Calculated properties

monoclinic In2Se2S (space group C2/m) by r2SCAN+rVV10 shifted to the HSE06 gap => calculated E_onset − E_g 0.21 eV, direct-transition absorption onset at α = 10 × 10⁴ cm⁻¹ 2.83 eV, α_dir(589 nm) 0.00 per μm, photovoltaic efficiency limit of a 0.5 μm film from direct optical transitions 16.3 %
tetragonal FrLiPo (space group P4/nmm) by r2SCAN+rVV10 => rms vibrational amplitude of francium in the c direction at 298 K 0.160 Å, root-mean-square displacement of francium perpendicular to the c axis at 298 K 0.160 Å, rms vibrational amplitude of lithium in the c direction at 298 K 0.168 Å, root-mean-square displacement of lithium perpendicular to the c axis at 298 K 0.174 Å, rms vibrational amplitude of polonium in the c direction at 298 K 0.148 Å, root-mean-square displacement of polonium perpendicular to the c axis at 298 K 0.134 Å
TiTa3In2C2 (space group P3m1) by r2SCAN => calculated fundamental gap including spin–orbit effects 0.00 eV
ferroelectric orthorhombic HfO2 by r2SCAN => distance from hafnium to the furthest atom in its first coordination sphere 2.244 Å
rhombohedral CaCd2ZnTe4 (space group R3m) by PBEsol => formation energy -0.58 eV/atom
hexagonal TiTaAlC (space group P6_3mc) by HSE06 => formation energy -0.80 eV/atom
wurtzite AlN (space group P63mc), Si on Al's site next to Ti on Al's site by HSE06 (remark: shallow levels aren't counted) => highest charge state in which the defect is stable 2 e, min. stable charge state -1 e
orthorhombic Pt6CuZn5 (space group Immm) by r2SCAN => g(E_F) 0.23 per eV per atom